DFT results

| compound | lab value | method | calculated minimum direct energy gap [eV] |
|---|---|---|---|
| NiAs-type magnesium selenide | MgSe (zinc blende, F-43m): band gap = 4.05 eV (300 K) | DFT (LDA) | 2.237 |